crystal; space group; case; theory; result; lab value
Tl6TeO6; R-3, rhombohedral; -; r2SCAN; stiffness coefficient c15 -3.2 GPa; -
LaCoIrP2; I-4m2, tetragonal; -; r2SCAN; electronic density of states at the Fermi level N(E_F) 0.55 per eV per atom; -
MnPt5As; P4/mmm, tetragonal; -; r2SCAN; electronic density of states at the Fermi level N(E_F) 0.40 per eV per atom; -
C8H9BF5NS; P-1, triclinic; -; r2SCAN+rVV10; "electric field gradient V_zz at B -1.90 ×10²¹ V/m²; (V_xx − V_yy)/V_zz at the B site 0.66; magnitude of the B quadrupole coupling constant 1.86 MHz; B NQR frequency ν_NQR (highest line) 0.995 MHz; electric field gradient V_zz at N -4.16 ×10²¹ V/m²; (V_xx − V_yy)/V_zz at the N site 0.35"; -
ZrAuIn; P-62m; -; r2SCAN+rVV10; E_f -0.51 eV atom⁻¹; -
C6H5Cl2NaO4S; P21/c; -; r2SCAN+rVV10; effective mass of electrons 5.30 m0; -
Nb3AuN; Cmcm, orthorhombic; -; r2SCAN; "C_abs/V of a small sphere in water (400–700 nm) 12 μm²/μm³; C_abs/V of a small sphere in water (700–1350 nm) 4.0 μm²/μm³"; -
FeAu2CrS4; P-3m1; -; r2SCAN; "electric field gradient V_zz at Fe 7.67 ×10²¹ V/m²; (V_xx − V_yy)/V_zz at the Fe site 0.90; electric field gradient V_zz at Cr -0.71 ×10²¹ V/m²; magnitude of the Cr quadrupole coupling constant 2.57 MHz; Cr NQR frequency ν_NQR (highest line) 1.31 MHz"; -
scheelite-type BaWO4; I41/a, tetragonal; -2.4% [001] uniaxial strain; evGW0@r2SCAN; calculated minimum direct energy gap 7.573 eV; -
CsBiZn2Br8; R-3; -; r2SCAN+rVV10 shifted to the HSE06 gap; "ordinary refractive index at 589 nm 2.11; real part of the refractive index for E ∥ c at 589 nm 2.12"; -
BaSbO(BO3); Pnma, orthorhombic; positive charge carriers (holes); HSE06 + SOC; "absolute Seebeck coefficient S(T = 300 K) at doping level N = 1e+18 cm⁻³ 745 μV/K; absolute Seebeck coefficient S(T = 300 K) at doping level N = 1e+19 cm⁻³ 546 μV/K; absolute Seebeck coefficient S(T = 300 K) at doping level N = 1e+20 cm⁻³ 347 μV/K; absolute Seebeck coefficient S(T = 300 K) at doping level N = 1e+21 cm⁻³ 145 μV/K"; -
cubic Cu3N; -; shear strain of +5.4% between the [001] and [110] directions; PBEsol+U; calculated band gap E_g 1.04 eV; unstrained Cu3N (anti-ReO3, Pm-3m): optical gap 1.92 eV (UV-vis absorption)